DFT results

We ran MACE-MPA-0 (machine-learned potential) on Nb$_{2}$NiAl$_{8}$ (P4/mmm) and found that its G$_{VRH}$ is 63.27 GPa, its VRH Young's modulus is 163.1 GPa, its elastic stiffness c11 is 190.0 GPa, its elastic stiffness c12 is 82.71 GPa, its elastic stiffness c13 is 100.8 GPa and its elastic stiffness c33 is 218.8 GPa.
When LaFe$_{2}$Ga$_{2}$C (P4/mmm) is calculated with r2SCAN meta-GGA, the magnetic moment per atom is 0.00 μB/atom.